DFT results

According to r²SCAN, Al2SbAs [I-42d] has a hole effective mass in the Fröhlich model of 0.57 m0 and a Fröhlich-model mass m* of conduction electrons of 0.38 m0. At the r²SCAN level, AgInS2 [R-3m] shows a hole effective mass in the Fröhlich model of 0.73 m0 and a Fröhlich-model mass m* of conduction electrons of 0.51 m0. According to r²SCAN, Sr2BN2F [Pnma] has a hole effective mass in the Fröhlich model of 1.4 m0 and a Fröhlich-model mass m* of conduction electrons of 0.46 m0. According to r²SCAN, β-silicon nitride has a hole effective mass in the Fröhlich model of 1.1 m0 and a Fröhlich-model mass m* of conduction electrons of 0.66 m0. According to r²SCAN, HfSe3 [P21/m] has a hole effective mass in the Fröhlich model of 0.82 m0 and a Fröhlich-model mass m* of conduction electrons of 0.85 m0. At the r²SCAN level, AlIn3As4 [P-43m] shows a hole effective mass in the Fröhlich model of 0.56 m0 and a Fröhlich-model mass m* of conduction electrons of 0.053 m0.